Simulation summary

Crystal  Method  Remark  Vibrational entropy at 300 K [k_B per atom]  ZPE [meV atom⁻¹]
amorphous La50Ta19Hf17Bi14 oxide  r²SCAN+rVV10  a learned potential made the glass  2.95  57.2
amorphous (In2O3)0.504(SiO2)0.226(SnO2)0.15(ZnO)0.12  r²SCAN+rVV10  a learned potential made the glass  2.50  68.3
melt-quenched amorphous Ti0.61Ge0.22Nb0.17O2.085  r²SCAN+rVV10  a learned potential made the glass  2.14  75.6
melt-quenched amorphous Si–B–H (53 at.% Si, 34 at.% B and 13 at.% H, mass density 2.191 g cm⁻³)  r²SCAN+rVV10  a learned potential made the glass  1.67  103
melt-quenched amorphous Si0.68Ca0.32OxNy (N/(N+O) = 0.6)  r²SCAN+rVV10  a learned potential made the glass  1.70  95.5
amorphous Si53Y30Al17 oxide  r²SCAN+rVV10  a learned potential made the glass  1.92  90.2
amorphous Hf64Si30Ti6 oxide  r²SCAN+rVV10  a learned potential made the glass  2.20  79.0
a-Y49Zr51  DFT (r2SCAN)  a learned potential made the glass; some cells are partly ordered  5.15  21.4
melt-quenched amorphous As18P9Se52Te21  r²SCAN+rVV10  a learned potential made the glass  5.18  26.0
melt-quenched amorphous Si0.69Mg0.23B0.08OxNy (N/(N+O) = 0.05)  r²SCAN+rVV10  a learned potential made the glass  1.71  101
amorphous (SiO2)0.667(B2O3)0.173(Al2O3)0.16  r²SCAN+rVV10  a learned potential made the glass  1.66  108
melt-quenched amorphous Sn0.76Zn0.14In0.1O1.81  r²SCAN+rVV10  a learned potential made the glass  2.42  67.0